DFT results

Cu2Al2SeS3 (C2) was studied in r2SCAN meta-GGA, where its elastic stiffness constant C44 equals 48.5 GPa, its elastic stiffness constant C55 equals 32.4 GPa, its elastic stiffness constant C66 equals 50.5 GPa, its elastic stiffness constant C15 equals -12.3 GPa, its elastic stiffness constant C25 equals 1.3 GPa and its elastic stiffness constant C35 equals 14.9 GPa. strontium monosilicide (SrSi) (Cmcm) was studied in r2SCAN meta-GGA, where its elastic stiffness constant C44 equals 27.8 GPa, its elastic stiffness constant C55 equals 41.1 GPa and its elastic stiffness constant C66 equals 34.5 GPa. Ni3Cs4F10 (Cmce) was studied in r2SCAN+U, where its elastic stiffness constant C44 equals 14.7 GPa, its elastic stiffness constant C55 equals 21.1 GPa and its elastic stiffness constant C66 equals 14.7 GPa. Within r2SCAN meta-GGA, MoYB3 (P2_1/m) is found to have an elastic stiffness constant C44 of 178 GPa, an elastic stiffness constant C55 of 147 GPa, an elastic stiffness constant C66 of 165 GPa, an elastic stiffness constant C15 of -17.9 GPa, an elastic stiffness constant C25 of 1.9 GPa and an elastic stiffness constant C35 of 34.7 GPa. GaPdHf (P-62c) was studied in r2SCAN meta-GGA, where its elastic stiffness constant C11 equals 255 GPa, its elastic stiffness constant C12 equals 111 GPa, its elastic stiffness constant C13 equals 121 GPa, its elastic stiffness constant C33 equals 211 GPa and its elastic stiffness constant C44 equals 89.2 GPa. Within r2SCAN meta-GGA, CeB2C (R-3m) is found to have an elastic stiffness constant C11 of 399 GPa, an elastic stiffness constant C12 of 56.9 GPa, an elastic stiffness constant C13 of 61.9 GPa, an elastic stiffness constant C33 of 268 GPa, an elastic stiffness constant C44 of 91.8 GPa and an elastic stiffness constant C14 of 0.0 GPa. Within r2SCAN meta-GGA, TaCrP4 (Cm) is found to have an elastic stiffness constant C11 of 327 GPa, an elastic stiffness constant C12 of 34.3 GPa, an elastic stiffness constant C13 of 71.9 GPa, an elastic stiffness constant C22 of 213 GPa, an elastic stiffness constant C23 of 93.7 GPa and an elastic stiffness constant C33 of 282 GPa. Hf6Fe16Si7 (Fm-3m) was studied in r2SCAN meta-GGA, where its elastic stiffness constant C11 equals 252 GPa, its elastic stiffness constant C12 equals 113 GPa and its elastic stiffness constant C44 equals 69.2 GPa. Within r2SCAN+rVV10, Mn2ZnTe4 (Fd-3m) is found to have an elastic stiffness constant C11 of 65.7 GPa, an elastic stiffness constant C12 of 47.8 GPa and an elastic stiffness constant C44 of 22.8 GPa. Within r2SCAN meta-GGA, Ti2Cu2Tb2Ba2O11 (P4/mmm) is found to have an elastic stiffness constant C11 of 322 GPa, an elastic stiffness constant C12 of 125 GPa, an elastic stiffness constant C13 of 79.9 GPa, an elastic stiffness constant C33 of 178 GPa, an elastic stiffness constant C44 of 67.5 GPa and an elastic stiffness constant C66 of 115 GPa. Sc4PTe2S (P2/m) was studied in r2SCAN meta-GGA, where its elastic stiffness constant C44 equals 64.0 GPa, its elastic stiffness constant C55 equals 63.5 GPa, its elastic stiffness constant C66 equals 56.2 GPa, its elastic stiffness constant C15 equals -17.5 GPa, its elastic stiffness constant C25 equals 17.2 GPa and its elastic stiffness constant C35 equals -0.2 GPa. Within r2SCAN meta-GGA, Sc(HPO4)(H2PO4)·H2O (P2_1/c) is found to have an elastic stiffness constant C44 of 28.2 GPa, an elastic stiffness constant C55 of 24.8 GPa, an elastic stiffness constant C66 of 15.8 GPa, an elastic stiffness constant C15 of -4.1 GPa, an elastic stiffness constant C25 of -8.3 GPa and an elastic stiffness constant C35 of 3.3 GPa. Within r2SCAN+rVV10, tellurium (Te) (Pm-3m) is found to have an elastic stiffness constant C11 of 102 GPa, an elastic stiffness constant C12 of 35.2 GPa and an elastic stiffness constant C44 of 1.7 GPa. Within r2SCAN+rVV10, C14H12CdO8S (P2/c) is found to have an elastic stiffness constant C44 of 6.8 GPa, an elastic stiffness constant C55 of 13.0 GPa, an elastic stiffness constant C66 of 3.7 GPa, an elastic stiffness constant C15 of -5.7 GPa, an elastic stiffness constant C25 of 1.7 GPa and an elastic stiffness constant C35 of -9.2 GPa. Ni2CrO5B (Pbam) was studied in r2SCAN+U, where its elastic stiffness constant C11 equals 352 GPa, its elastic stiffness constant C12 equals 139 GPa, its elastic stiffness constant C13 equals 125 GPa, its elastic stiffness constant C22 equals 413 GPa, its elastic stiffness constant C23 equals 104 GPa and its elastic stiffness constant C33 equals 305 GPa. Within r2SCAN+rVV10, C4H4ILiO5 (P21/c) is found to have an elastic stiffness constant C11 of 24.2 GPa, an elastic stiffness constant C12 of 13.0 GPa, an elastic stiffness constant C13 of 16.2 GPa, an elastic stiffness constant C22 of 22.2 GPa, an elastic stiffness constant C23 of 2.1 GPa and an elastic stiffness constant C33 of 72.6 GPa. L21 InAu2Tm was studied in r2SCAN meta-GGA, where its elastic stiffness constant C11 equals 123 GPa, its elastic stiffness constant C12 equals 100 GPa and its elastic stiffness constant C44 equals 40.5 GPa. AuV2O6 (P-1) was studied in r2SCAN+U, where its elastic stiffness constant C45 equals -4.9 GPa, its elastic stiffness constant C46 equals -6.9 GPa and its elastic stiffness constant C56 equals -5.3 GPa. Within r2SCAN meta-GGA, Pd4RuY5 (P4/mmm) is found to have an elastic stiffness constant C11 of 167 GPa, an elastic stiffness constant C12 of 66.9 GPa, an elastic stiffness constant C13 of 69.1 GPa, an elastic stiffness constant C33 of 162 GPa, an elastic stiffness constant C44 of 34.1 GPa and an elastic stiffness constant C66 of 32.1 GPa. VWMo (C2/m) was studied in r2SCAN meta-GGA, where its elastic stiffness constant C46 equals -2.3 GPa. Within r2SCAN meta-GGA, Pt4MnCa2Si3 (P-4m2) is found to have an elastic stiffness constant C11 of 177 GPa, an elastic stiffness constant C12 of 81.0 GPa, an elastic stiffness constant C13 of 123 GPa, an elastic stiffness constant C33 of 183 GPa, an elastic stiffness constant C44 of 51.3 GPa and an elastic stiffness constant C66 of 7.3 GPa. SnCsPS4 (Pnma) was studied in r2SCAN+rVV10, where its elastic stiffness constant C11 equals 36.2 GPa, its elastic stiffness constant C12 equals 15.3 GPa, its elastic stiffness constant C13 equals 8.3 GPa, its elastic stiffness constant C22 equals 60.1 GPa, its elastic stiffness constant C23 equals 5.1 GPa and its elastic stiffness constant C33 equals 36.4 GPa. C24H16Cd2N14O6 (P-1) was studied in r2SCAN+rVV10, where its elastic stiffness constant C24 equals -0.7 GPa, its elastic stiffness constant C25 equals 0.1 GPa, its elastic stiffness constant C26 equals -9.1 GPa, its elastic stiffness constant C34 equals -2.9 GPa, its elastic stiffness constant C35 equals 1.0 GPa and its elastic stiffness constant C36 equals 1.7 GPa. Within r2SCAN+U, Mn2Sr4O7 (P2_1/c) is found to have an elastic stiffness constant C46 of -4.7 GPa. SnInAgY (Pmmm) was studied in r2SCAN meta-GGA, where its elastic stiffness constant C11 equals 116 GPa, its elastic stiffness constant C12 equals 55.9 GPa, its elastic stiffness constant C13 equals 50.3 GPa, its elastic stiffness constant C22 equals 121 GPa, its elastic stiffness constant C23 equals 42.4 GPa and its elastic stiffness constant C33 equals 101 GPa. Within r2SCAN+rVV10 and r2SCAN, BeSnSb2 (I-42d) is found to have an elastic stiffness constant C11 of 87.7 GPa, an elastic stiffness constant C12 of 39.3 GPa, an elastic stiffness constant C13 of 36.2 GPa, an elastic stiffness constant C33 of 86.8 GPa, an elastic stiffness constant C44 of 42.3 GPa and an elastic stiffness constant C66 of 45.0 GPa. Within r2SCAN meta-GGA, MnZrSi2 (Pbam) is found to have an elastic stiffness constant C11 of 252 GPa, an elastic stiffness constant C12 of 44.2 GPa, an elastic stiffness constant C13 of 77.8 GPa, an elastic stiffness constant C22 of 277 GPa, an elastic stiffness constant C23 of 74.2 GPa and an elastic stiffness constant C33 of 321 GPa. Co2Y2La3 (C2/m) was studied in r2SCAN meta-GGA, where its elastic stiffness constant C44 equals 22.1 GPa, its elastic stiffness constant C55 equals 15.0 GPa, its elastic stiffness constant C66 equals 26.2 GPa, its elastic stiffness constant C15 equals 3.3 GPa, its elastic stiffness constant C25 equals -4.1 GPa and its elastic stiffness constant C35 equals -2.7 GPa. C26H26Cd2N4O10 (P-1) was studied in r2SCAN+rVV10, where its elastic stiffness constant C24 equals -2.8 GPa, its elastic stiffness constant C25 equals 2.3 GPa, its elastic stiffness constant C26 equals 0.4 GPa, its elastic stiffness constant C34 equals 5.1 GPa, its elastic stiffness constant C35 equals 18.6 GPa and its elastic stiffness constant C36 equals -0.4 GPa. C2H8N8O6Sr (C2/c) was studied in r2SCAN+rVV10, where its elastic stiffness constant C11 equals 34.9 GPa, its elastic stiffness constant C12 equals 28.9 GPa, its elastic stiffness constant C13 equals 28.8 GPa, its elastic stiffness constant C22 equals 56.4 GPa, its elastic stiffness constant C23 equals 32.5 GPa and its elastic stiffness constant C33 equals 90.4 GPa. Within r2SCAN+rVV10, Bi3AsTe6 (R3m) is found to have an elastic stiffness constant C11 of 74.5 GPa, an elastic stiffness constant C12 of 19.5 GPa, an elastic stiffness constant C13 of 18.8 GPa, an elastic stiffness constant C33 of 32.0 GPa, an elastic stiffness constant C44 of 20.3 GPa and an elastic stiffness constant C14 of 10.5 GPa. Within r2SCAN+U, FeSnF4 (P-1) is found to have an elastic stiffness constant C44 of 25.0 GPa, an elastic stiffness constant C55 of 20.4 GPa, an elastic stiffness constant C66 of 29.3 GPa, an elastic stiffness constant C14 of 1.2 GPa, an elastic stiffness constant C15 of 12.8 GPa and an elastic stiffness constant C16 of -7.0 GPa.